Simulation summary

Q: What does MACE-MPA-0 (machine-learned potential) give for Ag4PdNiY6 (space group C2/m)?
A: The energy of formation is -0.42 eV/atom.

Task: estimate the r2SCAN meta-GGA result for Pd5Ni2 (space group I4/mmm).
Answer: log moment slope with log volume 0.60 and hydrostatic bulk modulus 189 GPa

Task: estimate the DSH result for GaAlB2N4 (space group Pm) (-3% biaxial strain in the (010) plane).
Answer: theoretical smallest direct gap 6.247 eV

Task: estimate the r2SCAN+U result for TaMnCa2O6 (space group P2_1/m).
Answer: mean on site force constant (Ca) 123 N/m, mean on site force constant (Mn) 273 N/m, mean on site force constant (Ta) 515 N/m and mean on site force constant (O) 195 N/m

Task: estimate the r2SCAN+rVV10 result for W3CrS8 (space group P-6m2) (T/K = 600).
Answer: cubic forces at classical thermal displacements percent of harmonic 17, four phonon percent of heat carrying phonons scattering 9 and tunnelling percent of conductivity 0.00

Task: estimate the r2SCAN meta-GGA result for Pt12VSc3 (space group P4/mmm).
Answer: states at Fermi level with spin-orbit coupling 0.66 per eV per atom and cohesive energy with spin-orbit coupling 5.85 eV/atom

Task: estimate the PET-MAD-S 1.6 (machine-learned potential) result for substitutional Zn on the Ga site (site 1 of 3) in Ga5In2Sb7 (space group I-4m2) (sublattice concentration 1/10).
Answer: substitution energy 0.27 eV

Task: estimate the r2SCAN meta-GGA result for Ti5C4N (space group R-3m).
Answer: interband ε2 (0.5 eV) 31, interband ε2 (0.75 eV) 19, interband ε2 (1 eV) 14, interband ε2 (1.25 eV) 10, interband ε2 (1.5 eV) 11 and interband ε2 (2 eV) 17

Task: estimate the HSE06 hybrid DFT result for UFrI6 (space group C2).
Answer: theoretical band gap 1.73 eV

Task: estimate the r2SCAN+U and HSE06 result for CuFe2P4O14 (space group P2_1/c).
Answer: strongest infrared line 1124 cm-1, strongest infrared line's intensity 3667 km/mol, total infrared intensity 20576 km/mol and highest polar longitudinal frequency 1309 cm-1

Q: What does HSE06 hybrid DFT give for VMnTl2F6 (space group Fm-3m)?
A: The sizes of the largest moments within atomic spheres (Mn) is 4.28 μB and the sizes of the largest moments within atomic spheres (V) is 2.27 μB.

Q: What does HSE06 hybrid DFT give for C8H8N2Br2 (space group C2/m)?
A: The theoretical least direct gap is 5.17 eV and the theoretical band gap with spin-orbit coupling is 5.04 eV.

Task: estimate the HSE06+SOC result for ordered GeTe0.5Se0.5 (space group Pm).
Answer: undoped conductivity over relaxation time (300 K) 0.082 ×10¹⁸ per Ω m s, undoped conductivity over relaxation time (600 K) 0.76 ×10¹⁸ per Ω m s and undoped conductivity over relaxation time (900 K) 2.4 ×10¹⁸ per Ω m s

Q: What does r2SCAN+rVV10 give for BiU (space group R-3m)?
A: The colour CIELAB (L*) is 68, the colour CIELAB (a*) is 0.00, the colour CIELAB (b*) is -1 and the colour CIELAB (C*) is 1.

Task: estimate the r2SCAN+rVV10 result for C8H8Cl2CoN4S2 (space group C2/c).
Answer: other spins edge below the valence band top 0.37 eV and other spins edge above the conduction band bottom 0.27 eV

Q: What does r2SCAN+rVV10 give for ordered FeSe0.5S0.5 (space group P4mm)?
A: The energy above hull is 0.0 meV/atom, the cohesive energy is 4.36 eV/atom and the density is 4.70 g/cm³.